Q: What does r²SCAN give for La₃IrC₄ [C2/m]?
A: The cell volume per atom is 18.1 Å³/atom.

Task: estimate the r²SCAN result for a pair made of beryllium incorporated on the aluminum sublattice and titanium incorporated on the aluminum sublattice in aluminium nitride.
Answer: (+1/0) level relative to the valence band maximum -0.07 eV, (0/-1) level relative to the valence band maximum 3.73 eV and (-1/-2) level relative to the valence band maximum 5.02 eV